| Formula | Symmetry | Functional | Result |
|---|---|---|---|
| chalcopyrite CuAlTe2 | - | r²SCAN | single-axis r.m.s. amplitude of vibration of Al at 0 K 5.4 pm; single-axis r.m.s. amplitude of vibration of Al at 300 K 10.4 pm; single-axis r.m.s. amplitude of vibration of Cu at 0 K 5.2 pm; single-axis r.m.s. amplitude of vibration of Cu at 300 K 12.7 pm; single-axis r.m.s. amplitude of vibration of Te at 0 K 3.9 pm; single-axis r.m.s. amplitude of vibration of Te at 300 K 9.9 pm |
| Al2CO | R-3m, #166 | r²SCAN | single-axis r.m.s. amplitude of vibration of C at 0 K 5.0 pm; single-axis r.m.s. amplitude of vibration of C at 300 K 6.0 pm; single-axis r.m.s. amplitude of vibration of O at 0 K 5.2 pm; single-axis r.m.s. amplitude of vibration of O at 300 K 6.6 pm; single-axis r.m.s. amplitude of vibration of Al at 0 K 4.4 pm; single-axis r.m.s. amplitude of vibration of Al at 300 K 6.0 pm |
| Cu3GaAl2Se6 | C2, #5 | r²SCAN | single-axis r.m.s. amplitude of vibration of Al at 0 K 5.2 pm; single-axis r.m.s. amplitude of vibration of Al at 300 K 9.6 pm; single-axis r.m.s. amplitude of vibration of Cu at 0 K 5.4 pm; single-axis r.m.s. amplitude of vibration of Cu at 300 K 12.9 pm; single-axis r.m.s. amplitude of vibration of Ga at 0 K 4.4 pm; single-axis r.m.s. amplitude of vibration of Ga at 300 K 9.8 pm |
| tetragonal BaO2 | I4/mmm | r²SCAN | single-axis r.m.s. amplitude of vibration of O at 0 K 6.8 pm; single-axis r.m.s. amplitude of vibration of O at 300 K 11.2 pm; single-axis r.m.s. amplitude of vibration of Ba at 0 K 3.7 pm; single-axis r.m.s. amplitude of vibration of Ba at 300 K 9.1 pm |
| Ca5Al2Sb6 | Pbam, #55 | r²SCAN | single-axis r.m.s. amplitude of vibration of Al at 0 K 5.6 pm; single-axis r.m.s. amplitude of vibration of Al at 300 K 10.5 pm; single-axis r.m.s. amplitude of vibration of Ca at 0 K 5.5 pm; single-axis r.m.s. amplitude of vibration of Ca at 300 K 10.9 pm; single-axis r.m.s. amplitude of vibration of Sb at 0 K 4.0 pm; single-axis r.m.s. amplitude of vibration of Sb at 300 K 9.9 pm |
| Al5P3Se3 | Pmm2 | r²SCAN | single-axis r.m.s. amplitude of vibration of Al at 0 K 5.2 pm; single-axis r.m.s. amplitude of vibration of Al at 300 K 9.1 pm; single-axis r.m.s. amplitude of vibration of P at 0 K 4.8 pm; single-axis r.m.s. amplitude of vibration of P at 300 K 8.3 pm; single-axis r.m.s. amplitude of vibration of Se at 0 K 4.4 pm; single-axis r.m.s. amplitude of vibration of Se at 300 K 9.8 pm |
| geikielite (MgTiO3) | R-3 | r²SCAN | single-axis r.m.s. amplitude of vibration of O at 0 K 5.2 pm; single-axis r.m.s. amplitude of vibration of O at 300 K 7.0 pm; single-axis r.m.s. amplitude of vibration of Mg at 0 K 5.0 pm; single-axis r.m.s. amplitude of vibration of Mg at 300 K 7.1 pm; single-axis r.m.s. amplitude of vibration of Ti at 0 K 3.8 pm; single-axis r.m.s. amplitude of vibration of Ti at 300 K 6.0 pm |
| BaSbF5 | Pbcm, #57 | r²SCAN | single-axis r.m.s. amplitude of vibration of F at 0 K 7.2 pm; single-axis r.m.s. amplitude of vibration of F at 300 K 15.4 pm; single-axis r.m.s. amplitude of vibration of Sb at 0 K 4.0 pm; single-axis r.m.s. amplitude of vibration of Sb at 300 K 11.5 pm; single-axis r.m.s. amplitude of vibration of Ba at 0 K 3.8 pm; single-axis r.m.s. amplitude of vibration of Ba at 300 K 10.3 pm |
| CdIn2SiAs4 | I-42m, #121 | r²SCAN | single-axis r.m.s. amplitude of vibration of In at 0 K 4.2 pm; single-axis r.m.s. amplitude of vibration of In at 300 K 10.8 pm |